First-principles data

crystal, space group, case, functional, surface energy per unit area [J/m²]
SrSeO3 (10-1) surface, P21/m, -, r2SCAN, 0.41
TlScSe2 (0001) surface, R-3m, -, r2SCAN+rVV10, 0.34
Ti6IrAu (321) surface, Pm-3, -, r2SCAN, 2.20
CsSbTe, P21/m, (111) surface, PBEsol, 0.16